Calculated properties

1. Ni8O7 (P2_1/m, #11): DFT-r2SCAN formation energy per atom -1.0 eV atom⁻¹
2. TlMnPuCl6 (P-31c, #163): r2SCAN+U+rVV10 formation energy per atom -1.8 eV atom⁻¹
3. La3RuIr2In3 (P-62m): DFT (LDA) formation energy per atom -0.6 eV atom⁻¹
4. Ru4Al3Si (R-3m, #166): DFT-r2SCAN formation energy per atom -0.8 eV atom⁻¹
5. SrTcO3 (Cmc2_1, #36): DFT-HSE06 formation energy per atom -2.3 eV atom⁻¹
6. Ga2Sb4N3P3 (P3m1, #156): r2SCAN+rVV10 (remark: doubtful: it includes the strain energy of another functional's geometry) formation energy per atom 0.2 eV atom⁻¹
7. Ta2NbB2 (P4/mbm, #127): DFT-r2SCAN formation energy per atom -0.7 eV atom⁻¹
8. LaMg5Sn2 (Immm, #71): DFT-r2SCAN formation energy per atom -0.3 eV atom⁻¹
9. MgHg3STe3 (Pmm2): PET-OMAD-S (machine-learned potential) formation energy per atom -0.4 eV atom⁻¹
10. CsNdP4O12 (cesium neodymium tetraphosphate) (P2_1/c, #14): DFT-r2SCAN formation energy per atom -2.7 eV atom⁻¹
11. LaPd2Cd (R-3m, #166): PET-OMat-S (machine-learned potential) formation energy per atom -0.7 eV atom⁻¹
12. InSH (Pm, #6): mBEEF (remark: doubtful: it includes the strain energy of another functional's geometry) formation energy per atom -0.4 eV atom⁻¹
13. LiCrVO4 (Imma, #74): r2SCAN+U formation energy per atom -2.4 eV atom⁻¹
14. C15 TaCo2: SevenNet-l3i5 (machine-learned potential) formation energy per atom -0.3 eV atom⁻¹
15. Cd4Se2STe (P1), P1 order with 60% unlike pairs: PET-OMat-S (machine-learned potential) formation energy per atom -0.6 eV atom⁻¹
16. Ti4RuAlN2 (P-6m2, #187): r2SCAN+D3(BJ)-ATM formation energy per atom -1.3 eV atom⁻¹
17. V2CrPd6 (Fmmm, #69): DFT-r2SCAN formation energy per atom -0.2 eV atom⁻¹
18. K2NiF4-type Sr2VO4: DFT-r2SCAN formation energy per atom -3.0 eV atom⁻¹
19. Ca2NiAl4Si2 (I4/mmm, #139): DFT-r2SCAN formation energy per atom -0.5 eV atom⁻¹
20. La3Au2 (C2/m): DFT-r2SCAN formation energy per atom -0.7 eV atom⁻¹
21. AcAs (Fm-3m): LAK formation energy per atom -1.7 eV atom⁻¹
22. Cu3O4 (Pnnm, #58): DFT-r2SCAN formation energy per atom -0.6 eV atom⁻¹
23. NaScRuH6 (F-43m): DFT-HSE06 (remark: doubtful: it includes the strain energy of another functional's geometry) formation energy per atom -0.5 eV atom⁻¹
24. Ti5NbN6 (P-3m1, #164): SevenNet-l3i5 (machine-learned potential) formation energy per atom -1.6 eV atom⁻¹
25. Cs2KCmCl6 (Fm-3m, #225): r2SCAN+rVV10 formation energy per atom -2.5 eV atom⁻¹
26. Ba2HgP2 (I4/mmm, #139): DFT-PBEsol formation energy per atom -0.8 eV atom⁻¹
27. La5Mg2Al (I4/mmm, #139): DFT-r2SCAN formation energy per atom -0.1 eV atom⁻¹
28. RaB12H12 (P31c): DFT-r2SCAN formation energy per atom -0.4 eV atom⁻¹
29. SrMn3O4 (P3121): r2SCAN+U formation energy per atom -2.2 eV atom⁻¹
30. C7H7NO5S (P-1, #2): r2SCAN+rVV10 formation energy per atom -0.3 eV atom⁻¹
31. Fe5Zn (P4/mmm): DFT-r2SCAN formation energy per atom 0.0 eV atom⁻¹
32. Fe3Pt4Ga (P4/mmm, #123): DFT-r2SCAN formation energy per atom -0.4 eV atom⁻¹